crystal & space group & functional & real relative permittivity (n² − k²) at 633 nm & imaginary permittivity ε″ at 633 nm \\
\hline
Zn2Cu3Zr & #194 & r²SCAN & -8.9 & 17 \\
Am (americium) & #194 & r²SCAN & 0.57 & 20 \\